Calculated properties

| Compound | Space group | Case | Functional | Remark | Result |
|---|---|---|---|---|---|
| Ga4Bi3As | P-43m | - | r²SCAN+rVV10 | - | states at Fermi level with spin-orbit coupling 0.06 per eV per atom |
| Y2AlSb | Amm2 | - | r²SCAN+rVV10 | - | states at Fermi level with spin-orbit coupling 0.52 per eV per atom |
| Y3AgO6 | P-1 | electrons | r²SCAN + SOC | The undoped crystal's own electrons and holes change the coefficient by 10 μV/K or more up to 10¹⁸ per cm³ at 900 K, and the second set's often at heavier doping and lower temperature too. Those values hang on the gap, and on giving electrons and holes the same relaxation time. r2SCAN usually makes a gap too narrow. HSE06 gives these bands a gap of 2.47 eV | highest power factor over relaxation time (300 K) 6.6 ×10¹⁰ W/(m K² s); highest power factor over relaxation time (600 K) 14 ×10¹⁰ W/(m K² s); highest power factor over relaxation time (900 K) 18 ×10¹⁰ W/(m K² s) |
| ordered SrGe1.5Si0.5 | Fmmm | - | r²SCAN | - | absorption of a small sphere in water (400 to 700 nm) 15 μm²/μm³; absorption of a small sphere in water (700 to 1350 nm) 10 μm²/μm³ |
| AgGa(SeO4)2 | C2/m | - | r²SCAN | - | rms displacement at 298 K (Se, a) 0.100 Å; rms displacement at 298 K (Se, b) 0.077 Å; rms displacement at 298 K (Se, c) 0.086 Å; rms displacement at 298 K (O, a) 0.133 Å; rms displacement at 298 K (O, b) 0.130 Å; rms displacement at 298 K (O, c) 0.117 Å |
| K4BN2Cl | P21/c | - | r²SCAN | - | calculated least direct gap 1.51 eV |
| Sr2PtCu3Sb4 | P-4m2 | - | r²SCAN | - | field gradient Vzz (Sr) -0.90 ×10²¹ V/m²; field gradient's asymmetry (Sr) 0.20; quadrupole coupling size (Sr) 6.63 MHz; highest NQR line (Sr) 1.10 MHz |
| LaMgIr | Pnma | - | r²SCAN | - | states at Fermi level with spin-orbit coupling 0.48 per eV per atom; cohesive energy with spin-orbit coupling 4.62 eV/atom |